Computed values

Q: What does Boltzmann equation in r²SCAN+rVV10 give for ikunolite (Bi4S3) (R-3m) (remark: without scattering by electrons; metallic, and in good metals electrons carry most of the heat; the lattice part leaves out scattering by electrons, so may be too high)?
A: The ratio of the best direction's lattice thermal conductivity to the worst's at 300 K by the Boltzmann equation in r2SCAN is 3.97, the lattice thermal conductivity in r2SCAN with dispersion forces at 300 K in the worst direction is 0.53 W/(m K) and the mean lattice thermal conductivity at 300 K by the Boltzmann equation in r2SCAN is 1.58 W/(m K).